{"compound": "CuGa2AsSe2", "space_group": "I-4m2, No. 119", "method": "DFT (r2SCAN)", "conventional cell volume (Z = 2) [Å³]": 265.8}